DFT results

Calculations on BiScSeTe<sub>2</sub> [R-3m] with r²SCAN+rVV10 yield a conventional cell volume (hexagonal axes) of 916.6 Å³, a number of formula units Z of 6 and a volume per atom of 30.55 Å³.

Calculations on tungsten monophosphide [P-6m2] with DFT (PBE) yield a conventional cell volume (2 atoms) of 29.19 Å³.

With r²SCAN+rVV10, we obtain for cesium lead sulfide (Cs<sub>5</sub>Pb<sub>2</sub>S<sub>4</sub>) [C2/m] a conventional cell volume of 849.2 Å³ and a number of formula units Z of 2.

Calculations on Ba2HfTiO6 [Fm-3m] with hybrid DFT (HSE06) yield a conventional cell volume of 540.4 Å³ and a number of formula units Z of 4.

With DFT (PBE), we obtain for ditantalum pentoxide [Cmmm] a conventional cell volume (14 atoms) of 193.6 Å³.

With rVV10, we obtain for MoSbBi [I4/mmm] a conventional cell volume (Z = 4) of 317.6 Å³.

Calculations on Sr<sub>6</sub>Te<sub>4</sub>SSe [C2/m] with DFT (r2SCAN) yield a conventional cell volume of 835.5 Å³, a number of formula units Z of 2 and a volume per atom of 34.81 Å³.

With hybrid DFT (HSE06), we obtain for Lu<sub>2</sub>Mn<sub>3</sub>NiGa<sub>4</sub> intermetallic [C222] (remark: not the ground state; doubtful) a conventional cell volume of 363.9 Å³ and a number of atoms in the cell of 20.

Calculations on orthorhombic dibismuth triselenide [Pnma] with DFT (r2SCAN) yield a conventional cell volume of 594.2 Å³ and a number of atoms in the cell of 20.

With HSE06+D3(BJ), we obtain for As<sub>2</sub>SSe<sub>2</sub> [R-3m] a conventional cell volume (hexagonal axes, 15 atoms) of 309.3 Å³.

Calculations on ZrNb2C2 [R-3m] with r²SCAN+D3(BJ)+SOC yield a conventional cell volume (hexagonal axes, Z = 3) of 203.1 Å³.

With DFT (LDA), we obtain for NZP-type RbTi<sub>2</sub>(PO<sub>4</sub>)<sub>3</sub> a conventional cell volume (hexagonal axes, 108 atoms) of 1389 Å³ and a volume per atom of 12.86 Å³.

Calculations on CaPb(BO<sub>3</sub>)<sub>2</sub> [R-3] with DFT (r2SCAN) yield a conventional cell volume (hexagonal axes) of 349.8 Å³ and a number of atoms in the cell of 30.

Calculations on Mn<sub>2</sub>AsCl [P-3m1] with r²SCAN+U+rVV10 yield a conventional cell volume of 190.4 Å³ and a number of formula units Z of 2.

With r²SCAN+D3(BJ), we obtain for 1T-NbTe2 [P-3m1] a conventional cell volume of 80.43 Å³ and a number of formula units Z of 1.

With PET-OMat-S (machine-learned potential), we obtain for barium tin manganese oxide (Ba<sub>2</sub>SnMnO<sub>6</sub>) [Fm-3m] (remark: not the ground state) a conventional cell volume of 545.0 Å³, a number of atoms in the cell of 40 and a volume per atom of 13.62 Å³.